YSc2AuC [#123] by r²SCAN -> unscreened plasma frequency 2.96 eV, Fermi-surface rms average of vF 3.55 ×10⁵ m/s, ρ·λ 21.5 ×10⁻¹⁶ Ω m², plasma frequency along the direction where it is lowest 2.01 eV, largest intraband plasma frequency 3.33 eV, resistivity × MFP along the best axis 17.5 ×10⁻¹⁶ Ω m²
LaRh3Ge2 [P6/mmm] by r²SCAN -> unscreened plasma frequency 4.46 eV, Fermi-surface rms average of vF 7.45 ×10⁵ m/s, ρ·λ 19.8 ×10⁻¹⁶ Ω m², plasma frequency along the direction where it is lowest 2.72 eV, largest intraband plasma frequency 6.70 eV, resistivity × MFP along the best axis 9.40 ×10⁻¹⁶ Ω m²
LaIn2Al [#123] by vdW-DF2 -> lowest zone-center optical phonon frequency (negative if imaginary) 46.83 cm⁻¹
PtPbBiO6 [P312] by HSE03 -> lowest zone-center optical phonon frequency (negative if imaginary) 83.61 cm⁻¹
HfZn3 [P63/mmc] by r²SCAN -> Vzz at the Hf nucleus 10.7 ×10²¹ V/m², (Vxx − Vyy)/Vzz at the Hf site 0.00, magnitude of CQ(Hf) 869 MHz, Hf NQR frequency ν_NQR (highest line) 186 MHz, Vzz at the Zn nucleus 4.61 ×10²¹ V/m², (Vxx − Vyy)/Vzz at the Zn site 0.59
C16H15BrN2O [#2] by HSE06 -> calculated band gap 3.62 eV
CaSc2In3 [P4/mmm] by r²SCAN -> density of electronic states at εF 0.67 per eV per atom
BaS4O13 [#15], electron transport by HSE06+SOC -> S (300 K, doping 1e+18 cm⁻³) -459 μV K⁻¹, S (300 K, doping 1e+19 cm⁻³) -265 μV K⁻¹, S (300 K, doping 1e+20 cm⁻³) -101 μV K⁻¹
PdAuTe4 [#10] by r²SCAN+rVV10 -> unscreened intraband plasma energy 4.85 eV, minimum unscreened ħω_p over polarizations 4.43 eV, energy of the lowest plasmon mode 17.32 eV, plasmonic quality factor −ε1/ε2 at 633 nm 0.72, αs (opaque sample) 30 %, visible light transmittance of a 10 nm film 20 %
BaZn2Sn2 [#129] by r²SCAN -> absorption cross section per unit volume of a small sphere in water from 400 to 700 nm 11 μm²/μm³, absorption cross section per unit volume of a small sphere in water from 700 to 1350 nm 6.1 μm²/μm³
Ba2AuCuAs2 [P-6m2], at 8 GPa by r²SCAN -> cell volume per atom 23.7 Å^3/atom
K2Y2NpS6 [C2/m] by r²SCAN+rVV10 -> DOS effective mass md* of the conduction band 5.7 m₀, conduction-band effective DOS at room temperature 3.4e+20 cm⁻³, spacing of the two lowest conduction bands in the spin channel of the CBM 0.00 eV, effective mass (holes) 10 m₀, hole DOS effective mass 11 m₀, effective density of states in the valence band at room temperature 8.8e+20 cm⁻³
Ir5Si4 [P4/m] by r²SCAN -> mass per unit volume 14.42 g/cm^3, energy relative to the most stable decomposition products 271 meV/atom, atomisation energy per atom 6.46 eV per atom, electronic density of states at the Fermi level N(EF) 0.30 per eV per atom
Cu2ZnSnSe3Te [#8], (001) plane strained biaxially by -1.2% by PBEsol -> electronic density of states near the Fermi level (within about 0.2 eV) 0.085 states/eV per atom, energy relative to the unstrained structure 1.461 meV/atom, mean biaxial stress (tension positive) -0.836 GPa
Ba3SrPb2Ti2O12 [R-3] by r²SCAN -> cell volume per atom 13.9 Å^3/atom
CaMg3Si4O12 [C2], at 300 K by r²SCAN -> v_median of heat carriers along the axis of largest κ 3.1 km s⁻¹, median lifetime of heat-carrying phonons along the direction of highest thermal conductivity 3.6 ps
ferruccite (NaBF4), electron transport by HSE06+SOC -> S (900 K, doping 1e+18 cm⁻³) -576 μV K⁻¹, S (900 K, doping 1e+19 cm⁻³) -379 μV K⁻¹, S (900 K, doping 1e+20 cm⁻³) -191 μV K⁻¹
BaLaCuTeS2 [Cmcm], holes by HSE06+SOC -> S (600 K, doping 1e+18 cm⁻³) 592 μV K⁻¹, S (600 K, doping 1e+19 cm⁻³) 394 μV K⁻¹, S (600 K, doping 1e+20 cm⁻³) 202 μV K⁻¹, S (600 K, doping 1e+21 cm⁻³) 50 μV K⁻¹
Tl2CeCu2Se4 [#12] by r²SCAN+rVV10 shifted to the HSE06 gap -> index of refraction along b at a wavelength of 589 nm 3.57, refractive index at 589 nm nearly normal to the ab plane 3.62, n(589 nm) at 7° from the a axis 4.10
In5NP2As2 [#160], at 3 gigapascals by r²SCAN -> volume change -3.925 %
HfSnSe4 [#164] by HSE06+D3 -> net spin moment 0.00 μB/atom
TiNb2C2 [#71] by PBEsol -> lowest zone-center optical phonon frequency (negative if imaginary) 209.3 cm⁻¹, λe-ph 0.385, electronic mean free path at room temperature 6.326 nm
AgHg2InTe4 [#121] by HSE06 -> calculated band gap 0.45 eV
Co12Zn4N3 [#229] by r²SCAN -> cell volume per atom 10.5 Å^3/atom
MgRhPuO6 [#163] by r²SCAN+U -> average QTAIM charge of Mg 1.78 e, average QTAIM charge of Rh 1.48 e, average QTAIM charge of Pu 2.68 e, average QTAIM charge of O -0.99 e
MgTi4Co5 [#123] by r²SCAN -> d(log moment)/d(log volume) 2.16, bulk modulus under hydrostatic loading 128 GPa
CdCo2Se4 [#227] by r²SCAN -> cell volume per atom 19.9 Å^3/atom
TiAgAl5 [P4/mmm] by PBEsol -> lowest zone-center optical phonon frequency (negative if imaginary) 111.6 cm⁻¹
Cd4OS3 [#31], uniaxial strain ∥ [100]: +3%, transverse dimensions constant by HSE06 -> calculated band gap 1.76 eV
AgGaSe2O8 [#12] by PBEsol -> bulk modulus 45 GPa
FeO(OH) [#160] by r²SCAN+U+rVV10 -> highest magnetic moment on any atom 3.97 μB, magnetization 0.00 T, energy of the lowest non-ferromagnetic order relative to the ferromagnetic state -37 meV per magnetic atom [expt.: FeO(OH) (α (goethite), Pnma): ordered moment = 4 μB (for Fe); FeO(OH) (goethite, Pnma): saturation magnetisation = 0.0025 T (weak parasitic ferromagnetism, approximate)]
Hf2GaGe [#11] by r²SCAN -> cell volume per atom 18.2 Å^3/atom